First-principles data

Crystal	Space group	Theory	Result
Ca3CO14S3	C222	r²SCAN	cell volume V (Z = 2) 541.4 Å³
Ti2La3N3O4	I-4m2	CHGNet 0.3.0 (machine-learned potential)	unit cell volume (Z = 2) 323.7 Å³
antiperovskite Ca3BiN	Pm-3m	r²SCAN+rVV10	conventional cell volume (5 atoms) 115.2 Å³; volume per atom 23.05 Å³
niobium hafnium molybdenum carbide NbHf2MoC4	Cmm2	MACE-MPA-0 (machine-learned potential)	volume of the conventional unit cell 192.7 Å³; number of atoms in the cell 16
silver hydrogen fluoride	R-3m	PBEsol	volume of the unit cell (hexagonal axes) 167.1 Å³; number of atoms in the cell 12
ordered Ge0.125Si0.875	Amm2	PBEsol	volume of the unit cell (16 atoms) 325.4 Å³
cesium monouranate	Cmmm	SevenNet-l3i5 (machine-learned potential)	cell volume V 390.0 Å³; number of formula units Z 2
Mg3NbN3	Cmcm	PBEsol	unit cell volume (Z = 4) 362.1 Å³; volume per atom 12.93 Å³
BaSr4	R-3m	PET-OMAD-S (machine-learned potential)	cell volume V (hexagonal axes) 788.2 Å³; number of formula units Z 3; volume per atom 52.55 Å³
ScAlO3	Cm	PBE	volume of the unit cell 221.0 Å³; number of atoms in the cell 20
GeCSi6	Pm	r²SCAN	volume of the conventional unit cell (Z = 1) 141.3 Å³; volume per atom 17.66 Å³
In5N2P3	Imm2	vdW-DF-cx	volume of the unit cell 431.4 Å³; number of atoms in the cell 20
Al-Ni-Pt compound AlNi3Pt4	I4/mmm	PBEsol	volume of the unit cell 209.5 Å³; number of formula units Z 2
titanium platinum silicide TiPtSi2	Pmn2_1	PBE	volume of the conventional unit cell (8 atoms) 124.1 Å³; volume per atom 15.51 Å³
BaCaO4	P-1	r²SCAN	unit cell volume 90.60 Å³; number of formula units Z 1
lanthanum scandium aluminum oxide La2ScAlO6	C2/m	r²SCAN	unit cell volume 241.3 Å³; number of atoms in the cell 20
Sc2Ti2S7	C2/m	MACE-MPA-0 (machine-learned potential)	unit cell volume (22 atoms) 529.0 Å³
Mg5CdO6	C2/m	r²SCAN	unit-cell volume (24 atoms) 238.8 Å³
InSbS2	C2/m	SOGGA	unit-cell volume 407.5 Å³; number of formula units Z 4
chromium metaphosphate	P2_1/c	r²SCAN+U	unit cell volume (52 atoms) 766.5 Å³; volume per atom 14.74 Å³
Ca-Au-Al compound Ca2Au5Al3	Cmc2_1	r²SCAN	unit-cell volume 783.2 Å³; number of formula units Z 4
lead hafnium titanium oxide Pb2HfTiO6	R3m	MACE-MPA-0 (machine-learned potential)	unit cell volume (hexagonal axes) 411.8 Å³; number of formula units Z 3; volume per atom 13.73 Å³
radium oxide	F-43m	PBEsol	cell volume (Z = 4) 221.2 Å³
Ge5SSe4	C2/m	HSE06	unit cell volume 434.3 Å³; number of formula units Z 2